Calculated properties

[r²SCAN+rVV10] C34H30N4S2 [P-1]: E above hull = 220 meV/atom, cohesive energy of the solid = 5.07 eV/atom, D_calc = 1.39 g/cm3
[r2SCAN meta-GGA] FeRhSe4 [P21/c]: electric field gradient Vzz at Fe = -4.53 ×10²¹ V/m², ηQ(Fe) = 0.63, electric field gradient Vzz at Rh = -3.65 ×10²¹ V/m², ηQ(Rh) = 0.79
[r2SCAN meta-GGA] α-Al2O3 [R-3c], (01-15) surface: E_surf = 2.26 J/m² [lab value: Al2O3 (R-3c): mean surface energy 1 J/m² (from equilibrium with liquid nickel, sessile drop)]
[r²SCAN with HSE06 band edges] tetragonal KNaSmTaO5 [P4/nmm, #129], substitutional Er on the Na site (remark: further charges may be stable; 4f levels left out): trap level Et − Ev (2+/+) = 4.14 eV, trap depth Ec − Et (2+/+) = 0.94 eV, trap level Et − Ev (+/0) = 4.47 eV, trap depth Ec − Et (+/0) = 0.60 eV
[r2SCAN meta-GGA] rutile SnO2 [P4_2/mnm, #136], complex formed by substitutional Al on the Sn site and substitutional F on the O site: pair binding energy (positive means attraction) for Al(Sn) (q = -1) + F(O) (q = +1) → (Al(Sn)-F(O)) (q = 0) = 0.79 eV
[r²SCAN+rVV10] triclinic C10H18N4O6 [P-1, #2]: E above hull = 121 meV/atom, cohesive energy of the solid = 4.58 eV/atom, D_calc = 1.55 g/cm3
[r2SCAN meta-GGA] Ba2LaTeO6 [I4/m]: T_vis of a 10 nm film = 96 %, hyperbolic spectral bandwidth Δ(ħω) = 0.00 eV, average interband dielectric loss factor ε″ over the 800–2500 nm band = 0.00
[PBEsol+DMFT at 600 K with a fixed double counting] FeCo2RhPd2 [Amm2], double counting: fixed, bands: pbesol, kelvin: 600: magnetic-ion PDOS normalized to the total DOS at the poorer DMFT gap edge (0 when the gap is absent or determined by a wide band) = 0.00 %, mean persistent Fe moment (DMFT) = 2.81 Bohr magnetons
[r2SCAN meta-GGA] monoclinic Ra2AcIrO6 [C2/m, #12]: m(Ir) = 0.88 Bohr magnetons
[r2SCAN meta-GGA] tetragonal Mo5B2As [I4/mcm, #140]: bulk modulus = 270 GPa
[HSE06 hybrid DFT] Ag2BaSrSb2 [P-4m2]: formation energy from the elements = -0.63 eV/atom
[r²SCAN + SOC] orthorhombic ScSbTe3 [Pnma, #62] (remark: The undoped crystal's own electrons and holes change the coefficient by 10 μV/K or more up to 10¹⁸ per cm³ at 600 K and up to 10¹⁹ at 900 K, and the second set's often at heavier doping and lower temperature too. Those values hang on the gap, and on giving electrons and holes the same relaxation time. r2SCAN usually makes a gap too narrow. HSE06 gives these bands a gap of 0.95 eV): intrinsic Seebeck coefficient at 600 K with DOS scattering = -101 μV K⁻¹, intrinsic Seebeck coefficient at 900 K with DOS scattering = -54 μV K⁻¹
[vdW-DF-cx] BN [P-6m2], +1.5% uniaxial strain along [0001], other dimensions held: minimum optical phonon frequency ω_min at the Γ point (imaginary modes negative) = 65.57 cm^-1
[r²SCAN with HSE06 band edges] beta-Ga2Se3 [Cc], Zn on Ga's site, site 4a at 0 0.09 0, in the growth that favours it most (remark: further charges may be stable): energy of defect formation with the Fermi level at the gap centre = 0.26 eV
[r2SCAN meta-GGA] Na9GdSi4S12 [C2]: Curie-Weiss temperature θCW = -0.18 K
[r2SCAN meta-GGA] orthorhombic Sr(OH)2 [Pnma, #62], (100) face: surface ionization energy = 5.20 eV
[DFT-LDA] trigonal Mg3Hg2ZnTe6 [P3m1, #156]: formation energy from the elements = -0.47 eV/atom
[DSH+SOC] cubic Li4Cl3Br [Pm-3m, #221], +2.4% biaxial strain in the (001) plane: theoretical VBM–CBM gap = 8.74 eV
[r2SCAN meta-GGA] orthorhombic Ca3LaPd2 [Pmc2_1, #26]: occupation n_5d per La atom = 2.4, barycentre of the filled part of the La 5d band referenced to the Fermi energy = -1.70 eV, occupation n_4f per La atom = 0.1, barycentre of the filled part of the La 4f band referenced to the Fermi energy = -1.92 eV, occupation n_4d per Pd atom = 9.5, barycentre of the filled part of the Pd 4d band referenced to the Fermi energy = -3.11 eV
[DFT (PBEsol)] V3Co [Pm-3n], As substituting for V, 1 in 24: substitutional energy = -0.31 eV
[r2SCAN meta-GGA] trigonal Sr2IrGa6 [P-3m1, #164]: avg. Bader vol. (Sr) = 18.1 Å3, avg. Bader vol. (Ir) = 26.1 Å3, avg. Bader vol. (Ga) = 19.9 Å3
[r²SCAN+rVV10 with HSE06 band edges] 1L-PtTeSe/1L-PtS2: barrier height for electrons going from PtS2 to PtTeSe = -0.243 eV
[r2SCAN meta-GGA] tetragonal ScHfInGa [P4mm, #99]: bare conduction-electron plasma energy Ep = 4.31 eV, smallest principal Drude plasma energy ħω_p = 3.10 eV, ħω of the lowest plasmon = 14.18 eV, solar energy absorption of an opaque layer = 46 %, T_vis of a 10 nm film = 24 %, hyperbolic spectral bandwidth Δ(ħω) = 0.00 eV
[r2SCAN meta-GGA] calciotantite (CaTa4O11): centre wavenumber of the strongest Raman band = 148 cm^-1, percent of the area under the Raman spectrum due to the strongest band = 16, scattering efficiency of the strongest Raman-active phonon = 120 ×10⁻⁹ per cm per sr, summed Raman efficiency ΣS_i (all peaks) = 770 ×10⁻⁹ per cm per sr, directionally averaged high-frequency permittivity = 4.74
[r²SCAN+U+rVV10] rhombohedral NaTlV2Cl8 [R-3, #148]: ab-plane effective electron mass = 9.2 m_e, me*[001] = 9.4 m_e
[r2SCAN meta-GGA] orthorhombic Ta4V13Cr3B16 [Pmmm, #47]: D_calc = 7.93 g/cm3, E_compound − E_competing phases = 61 meV/atom, cohesive energy of the solid = 6.38 eV/atom, density of states at the Fermi level = 0.25 per eV per atom
[r2SCAN meta-GGA] orthorhombic TiPd6In5 [Cmmm, #65]: electric field gradient Vzz at Ti = 0.78 ×10²¹ V/m², ηQ(Ti) = 0.12, Ti quadrupolar coupling constant CQ (absolute value) = 4.64 MHz, highest zero-field quadrupole resonance frequency of the Ti nuclei = 0.993 MHz
[LDA+U] orthorhombic Li8SnGeO8 [Amm2, #38]: volume per atom = 9.8 Å^3/atom
[r²SCAN + SOC] AgScS2 [C2/m]: valence-band spin splitting Δv = 0.00 meV, spin-splitting parameter α of the valence band = 0.00 eV Å, CB spin splitting = 0.00 meV, conduction-band spin-splitting coefficient α = 0.00 eV Å
[r2SCAN meta-GGA] CeCd3P3 [P63/mmc]: conduction-band density-of-states effective mass = 14 m_e, effective density of states in the conduction band at room temperature = 1.3e+21 cm^-3, separation between the lowest conduction band and the next one of the same spin = 0.00 eV, hole density-of-states effective mass = 19 m_e, hole effective density of states (Nv) at room temperature = 2.1e+21 cm^-3, spacing between the uppermost valence band and the next one of like spin = 0.00 eV
[r2SCAN meta-GGA] Er2PdAl3 [R-3m]: formation energy from the elements = -0.75 eV/atom
[HSE06 hybrid DFT] triclinic CoMn2(PO4)3 [P-1, #2]: theoretical minimum direct band gap = 2.20 eV